Simulation summary

Mn3Fe9O16 (space group Pmm2) / PBE+U (remark: another spin order may be lower) / net magnetisation: 1.01 μB per formula unit
CdVBr6 (space group C2) / r2SCAN+rVV10 (remark: the magnetic order is undecided) / net magnetisation: 1.00 μB per formula unit
CsKNaAs (space group F-43m) / r2SCAN meta-GGA / net magnetisation: 0.00 μB per formula unit
NaRuWO6 (space group R3) / r2SCAN+rVV10 / net magnetisation: 0.00 μB per formula unit
K4CrAgAs2 (space group Pmma) / r2SCAN meta-GGA / net magnetisation: 0.00 μB per formula unit
Rb2Co4Zn2O7 (space group P42/mnm) / r2SCAN meta-GGA / net magnetisation: 0.00 μB per formula unit
IrRh5Ni3 (space group P31m) / DFT-LDA (remark: doubtful: the smearing may have much effect on the result) / net magnetisation: 0.00 μB per formula unit
Rh2Bi (space group P63/mmc) / r2SCAN+rVV10 / net magnetisation: 0.00 μB per formula unit
Rb3PdP (space group Cmcm) / r2SCAN+rVV10 / net magnetisation: 0.47 μB per formula unit
fresnoite-type V3Tl2O8 / r2SCAN meta-GGA / net magnetisation: 1.00 μB per formula unit
Ge2SbTe4 (space group C2/m) / r2SCAN+rVV10 / net magnetisation: 0.00 μB per formula unit
FeCo3 (space group P-6m2) / WC / net magnetisation: 6.79 μB per formula unit
sylvanite (AgAuTe4) / r2SCAN+rVV10 / net magnetisation: 0.00 μB per formula unit
NaV2S2O (space group P4/mmm) / r2SCAN meta-GGA / net magnetisation: 0.00 μB per formula unit
Co2Be (space group Pnma) / r2SCAN meta-GGA / net magnetisation: 3.16 μB per formula unit
Ca2Pd2Ge (space group Fdd2) / r2SCAN meta-GGA / net magnetisation: 0.00 μB per formula unit
UFeNi (space group Imma) / r2SCAN meta-GGA / net magnetisation: 0.56 μB per formula unit
BaMn2Bi2O (space group P4/mmm) / GGA-PBEsol / net magnetisation: 0.00 μB per formula unit
Sr3Al2O6 (space group I4/mmm) / r2SCAN+rVV10 / net magnetisation: 0.00 μB per formula unit
La2AuSn (space group P21/m) / r2SCAN meta-GGA / net magnetisation: 0.65 μB per formula unit
CsYAu4 (space group P6/mmm) / r2SCAN meta-GGA / net magnetisation: 0.00 μB per formula unit
ReCu63 (space group Fm-3m) / r2SCAN meta-GGA / net magnetisation: 0.00 μB per formula unit
MnS (space group P3m1) / r2SCAN meta-GGA / net magnetisation: 0.00 μB per formula unit
Sm2CN2O2 (space group P-3m1) / HSE06 hybrid DFT (remark: other calculations of this phase find no net moment) / net magnetisation: 10.00 μB per formula unit